Computed values

compound	symmetry	theory	result
TiMnPtAl	F-43m, no. 216	r²SCAN	single-axis rms displacement u_rms (Ti, 0 K) 0.038 angstrom; single-axis rms displacement u_rms (Mn, 0 K) 0.037 angstrom; single-axis rms displacement u_rms (Pt, 0 K) 0.027 angstrom; single-axis rms displacement u_rms (Al, 0 K) 0.046 angstrom
SmSI	R-3m	r²SCAN+rVV10	single-axis rms displacement u_rms (Sm, 0 K) 0.038 angstrom; single-axis rms displacement u_rms (S, 0 K) 0.051 angstrom; single-axis rms displacement u_rms (I, 0 K) 0.045 angstrom
Heusler ScNi2Al	-	r²SCAN	single-axis rms displacement u_rms (Sc, 0 K) 0.043 angstrom; single-axis rms displacement u_rms (Ni, 0 K) 0.047 angstrom; single-axis rms displacement u_rms (Al, 0 K) 0.050 angstrom
PrBi2O4Br	P4/mmm, no. 123	r²SCAN	single-axis rms displacement u_rms (Pr, 0 K) 0.032 angstrom; single-axis rms displacement u_rms (Bi, 0 K) 0.031 angstrom; single-axis rms displacement u_rms (O, 0 K) 0.057 angstrom; single-axis rms displacement u_rms (Br, 0 K) 0.053 angstrom
LaO2	P-1, no. 2	r²SCAN	single-axis rms displacement u_rms (La, 0 K) 0.034 angstrom; single-axis rms displacement u_rms (O, 0 K) 0.066 angstrom
Rb2CrF6	Fm-3m, no. 225	r²SCAN+U	single-axis rms displacement u_rms (Rb, 0 K) 0.055 angstrom; single-axis rms displacement u_rms (Cr, 0 K) 0.047 angstrom; single-axis rms displacement u_rms (F, 0 K) 0.074 angstrom
BiSb7Te12	C2/m	r²SCAN+rVV10	single-axis rms displacement u_rms (Bi, 0 K) 0.039 angstrom; single-axis rms displacement u_rms (Sb, 0 K) 0.045 angstrom; single-axis rms displacement u_rms (Te, 0 K) 0.042 angstrom
α-Be3N2	-	r²SCAN	single-axis rms displacement u_rms (Be, 0 K) 0.058 angstrom; single-axis rms displacement u_rms (N, 0 K) 0.046 angstrom
pentlandite-type Co8RhS8	-	r²SCAN	single-axis rms displacement u_rms (Co, 0 K) 0.038 angstrom; single-axis rms displacement u_rms (Rh, 0 K) 0.033 angstrom; single-axis rms displacement u_rms (S, 0 K) 0.043 angstrom
K3Eu(PO4)2	P21/m, no. 11	r²SCAN	single-axis rms displacement u_rms (K, 0 K) 0.059 angstrom; single-axis rms displacement u_rms (Eu, 0 K) 0.034 angstrom; single-axis rms displacement u_rms (P, 0 K) 0.042 angstrom; single-axis rms displacement u_rms (O, 0 K) 0.064 angstrom
CaMn2P2	P-3m1	r²SCAN	single-axis rms displacement u_rms (Ca, 0 K) 0.050 angstrom; single-axis rms displacement u_rms (Mn, 0 K) 0.045 angstrom; single-axis rms displacement u_rms (P, 0 K) 0.049 angstrom
RbHoS2	R-3m	r²SCAN+rVV10	single-axis rms displacement u_rms (Rb, 0 K) 0.050 angstrom; single-axis rms displacement u_rms (Ho, 0 K) 0.034 angstrom; single-axis rms displacement u_rms (S, 0 K) 0.051 angstrom
SnF4	I41/a, no. 88	r²SCAN	single-axis rms displacement u_rms (Sn, 0 K) 0.034 angstrom; single-axis rms displacement u_rms (F, 0 K) 0.058 angstrom
La3TaO7	P-1, no. 2	r²SCAN	single-axis rms displacement u_rms (La, 0 K) 0.033 angstrom; single-axis rms displacement u_rms (Ta, 0 K) 0.028 angstrom; single-axis rms displacement u_rms (O, 0 K) 0.059 angstrom
La2(HPO3)3·2H2O	P-1, no. 2	r²SCAN	single-axis rms displacement u_rms (La, 0 K) 0.036 angstrom; single-axis rms displacement u_rms (H, 0 K) 0.148 angstrom; single-axis rms displacement u_rms (P, 0 K) 0.046 angstrom; single-axis rms displacement u_rms (O, 0 K) 0.069 angstrom
Cs3BiSe3	P213, no. 198	r²SCAN+rVV10	single-axis rms displacement u_rms (Cs, 0 K) 0.052 angstrom; single-axis rms displacement u_rms (Bi, 0 K) 0.044 angstrom; single-axis rms displacement u_rms (Se, 0 K) 0.054 angstrom
Ba3Fe2NbO9	P-3m1	r²SCAN+U	single-axis rms displacement u_rms (Ba, 0 K) 0.034 angstrom; single-axis rms displacement u_rms (Fe, 0 K) 0.039 angstrom; single-axis rms displacement u_rms (Nb, 0 K) 0.030 angstrom; single-axis rms displacement u_rms (O, 0 K) 0.059 angstrom